Calculated properties

According to r²SCAN, rhombohedral intermetallic Ca₃Ni₂Pd₇ (R3̄m, No. 166) has an energy above hull (E_hull) of 64 meV atom⁻¹, a cohesion energy of 4.17 eV/atom, a total DOS at the Fermi energy of 0.53 per eV per atom, a bare Sommerfeld coefficient of 14.9 mJ/(mol K²) and a mass per unit volume of 7.73 g/cm^3. According to r²SCAN, YTi (Pbcm) has an energy above hull (E_hull) of 94 meV atom⁻¹, a cohesion energy of 4.31 eV/atom, a total DOS at the Fermi energy of 0.18 per eV per atom, a bare Sommerfeld coefficient of 0.84 mJ/(mol K²) and a mass per unit volume of 4.42 g/cm^3. At the r²SCAN level, La4RhCu (P21/m) shows an energy above hull (E_hull) of 43 meV atom⁻¹, a cohesion energy of 4.51 eV/atom, a total DOS at the Fermi energy of 0.94 per eV per atom, a bare Sommerfeld coefficient of 13.26 mJ/(mol K²) and a mass per unit volume of 6.70 g/cm^3. According to r²SCAN, cubic magnesium indium fluoride (MgInF₆) (Fm3̄m, No. 225) has an energy above hull (E_hull) of 167 meV atom⁻¹, a cohesion energy of 3.85 eV/atom, a total DOS at the Fermi energy of 0.80 per eV per atom, a bare Sommerfeld coefficient of 15.12 mJ/(mol K²) and a mass per unit volume of 3.21 g/cm^3. According to r²SCAN, trigonal ordered CaPd₂Ge₀.₅Si₀.₅ (P3̄m1, No. 164) has an energy above hull (E_hull) of 94 meV atom⁻¹, a cohesion energy of 4.36 eV/atom, a total DOS at the Fermi energy of 0.50 per eV per atom, a bare Sommerfeld coefficient of 4.68 mJ/(mol K²) and a mass per unit volume of 6.53 g/cm^3. At the r²SCAN level, MgMnRh2 (Fm-3m) shows an energy above hull (E_hull) of 0.0 meV atom⁻¹, a cohesion energy of 4.42 eV/atom, a total DOS at the Fermi energy of 0.53 per eV per atom, a bare Sommerfeld coefficient of 5.00 mJ/(mol K²) and a mass per unit volume of 8.33 g/cm^3. At the r²SCAN level, tetragonal intermetallic Sc₃TiRu₄ (P4/mmm, No. 123) shows an energy above hull (E_hull) of 4 meV atom⁻¹, a cohesion energy of 5.88 eV/atom, a total DOS at the Fermi energy of 0.60 per eV per atom, a bare Sommerfeld coefficient of 11.28 mJ/(mol K²) and a mass per unit volume of 7.73 g/cm^3. At the r²SCAN level, rhombohedral intermetallic ScAg₂Ga₂ (R3̄m, No. 166) shows an energy above hull (E_hull) of 132 meV atom⁻¹, a cohesion energy of 3.33 eV/atom, a total DOS at the Fermi energy of 0.31 per eV per atom, a bare Sommerfeld coefficient of 3.60 mJ/(mol K²) and a mass per unit volume of 7.49 g/cm^3. According to r²SCAN, tetragonal GdRuAsO (P4/nmm, No. 129) has an energy above hull (E_hull) of 0.0 meV atom⁻¹, a cohesion energy of 6.03 eV/atom, a total DOS at the Fermi energy of 0.23 per eV per atom, a bare Sommerfeld coefficient of 2.16 mJ/(mol K²) and a mass per unit volume of 8.69 g/cm^3. At the r²SCAN level, La2Pt6InB (R-3m) shows an energy above hull (E_hull) of 28 meV atom⁻¹, a cohesion energy of 6.00 eV/atom, a total DOS at the Fermi energy of 0.21 per eV per atom, a bare Sommerfeld coefficient of 4.9 mJ/(mol K²), a mass per unit volume of 13.65 g/cm^3 and a formation energy per atom including spin-orbit coupling of -0.908 eV/atom. According to r²SCAN, orthorhombic intermetallic Zr₂CoPt (Amm2, No. 38) has an energy above hull (E_hull) of 72 meV atom⁻¹, a cohesion energy of 6.14 eV/atom, a total DOS at the Fermi energy of 0.68 per eV per atom, a bare Sommerfeld coefficient of 6.36 mJ/(mol K²), a mass per unit volume of 10.13 g/cm^3 and a formation energy per atom including spin-orbit coupling of -0.690 eV/atom. According to r²SCAN, Sr3Rh7B2 (R-3m) has an energy above hull (E_hull) of 15 meV atom⁻¹, a cohesion energy of 5.08 eV/atom, a total DOS at the Fermi energy of 0.60 per eV per atom, a bare Sommerfeld coefficient of 17.2 mJ/(mol K²) and a mass per unit volume of 8.42 g/cm^3. According to r²SCAN, NbFeIrAl (F-43m) has an energy above hull (E_hull) of 18 meV atom⁻¹, a cohesion energy of 6.02 eV/atom, a total DOS at the Fermi energy of 0.30 per eV per atom, a bare Sommerfeld coefficient of 2.84 mJ/(mol K²), a mass per unit volume of 10.62 g/cm^3 and a formation energy per atom including spin-orbit coupling of -0.561 eV/atom. According to r²SCAN, monoclinic intermetallic Co₂Ni₂Ir (C2/m, No. 12) has an energy above hull (E_hull) of 37 meV atom⁻¹, a cohesion energy of 5.16 eV/atom, a total DOS at the Fermi energy of 0.81 per eV per atom, a bare Sommerfeld coefficient of 9.55 mJ/(mol K²), a mass per unit volume of 12.31 g/cm^3 and a formation energy per atom including spin-orbit coupling of 0.013 eV/atom. According to r²SCAN, Ba6RhAu3 (P21/c) has an energy above hull (E_hull) of 18 meV atom⁻¹, a cohesion energy of 3.34 eV/atom, a total DOS at the Fermi energy of 0.65 per eV per atom, a bare Sommerfeld coefficient of 15.3 mJ/(mol K²), a mass per unit volume of 6.35 g/cm^3 and a formation energy per atom including spin-orbit coupling of -0.539 eV/atom. According to r²SCAN, rhombohedral intermetallic ZrNb₂Co₉ (R3̄m, No. 166) has an energy above hull (E_hull) of 47 meV atom⁻¹, a cohesion energy of 5.17 eV/atom, a total DOS at the Fermi energy of 1.13 per eV per atom, a bare Sommerfeld coefficient of 31.9 mJ/(mol K²) and a mass per unit volume of 8.69 g/cm^3. According to r2SCAN+rVV10, AuSbTe2 (R-3m) has an energy above hull (E_hull) of 64 meV atom⁻¹, a cohesion energy of 2.95 eV/atom, a total DOS at the Fermi energy of 0.32 per eV per atom, a bare Sommerfeld coefficient of 3.04 mJ/(mol K²), a mass per unit volume of 8.87 g/cm^3 and a formation energy per atom including spin-orbit coupling of -0.029 eV/atom. At the r²SCAN level, tetragonal intermetallic TaNb₁₄Zn (P4/mmm, No. 123) shows an energy above hull (E_hull) of 26 meV atom⁻¹, a cohesion energy of 6.22 eV/atom, a total DOS at the Fermi energy of 1.11 per eV per atom, a bare Sommerfeld coefficient of 41.8 mJ/(mol K²), a mass per unit volume of 9.00 g/cm^3 and a formation energy per atom including spin-orbit coupling of 0.001 eV/atom. At the r²SCAN level, monoclinic intermetallic Fe₃PdAl₄ (P2/m, No. 10) shows an energy above hull (E_hull) of 40 meV atom⁻¹, a cohesion energy of 4.43 eV/atom, a total DOS at the Fermi energy of 0.36 per eV per atom, a bare Sommerfeld coefficient of 6.72 mJ/(mol K²) and a mass per unit volume of 6.09 g/cm^3. At the r²SCAN level, Ag6ThF12 (R-3) shows an energy above hull (E_hull) of 80 meV atom⁻¹, a cohesion energy of 3.78 eV/atom, a total DOS at the Fermi energy of 0.54 per eV per atom, a bare Sommerfeld coefficient of 24.3 mJ/(mol K²), a mass per unit volume of 6.01 g/cm^3 and a formation energy per atom including spin-orbit coupling of -2.010 eV/atom. According to r²SCAN, monoclinic scandium tantalum carbide (ScTa₂C₂) (C2/c, No. 15) has an energy above hull (E_hull) of 79 meV atom⁻¹, a cohesion energy of 7.70 eV/atom, a total DOS at the Fermi energy of 0.37 per eV per atom, a bare Sommerfeld coefficient of 4.35 mJ/(mol K²), a mass per unit volume of 10.54 g/cm^3 and a formation energy per atom including spin-orbit coupling of -0.672 eV/atom. According to r²SCAN, orthorhombic yttrium cobalt germanide (Y₃Co₂Ge₃) (Cmcm, No. 63) has an energy above hull (E_hull) of 11 meV atom⁻¹, a cohesion energy of 4.91 eV/atom, a total DOS at the Fermi energy of 0.32 per eV per atom, a bare Sommerfeld coefficient of 6.08 mJ/(mol K²) and a mass per unit volume of 6.54 g/cm^3. At the r²SCAN level, orthorhombic intermetallic LaAg₆Sn₆ (Immm, No. 71) shows an energy above hull (E_hull) of 74 meV atom⁻¹, a cohesion energy of 3.24 eV/atom, a total DOS at the Fermi energy of 0.33 per eV per atom, a bare Sommerfeld coefficient of 10.0 mJ/(mol K²), a mass per unit volume of 8.53 g/cm^3 and a formation energy per atom including spin-orbit coupling of -0.107 eV/atom. At the r²SCAN level, tetragonal V₄SiAs₂ (I4/mcm, No. 140) shows an energy above hull (E_hull) of 45 meV atom⁻¹, a cohesion energy of 4.75 eV/atom, a total DOS at the Fermi energy of 0.60 per eV per atom, a bare Sommerfeld coefficient of 9.87 mJ/(mol K²) and a mass per unit volume of 6.15 g/cm^3.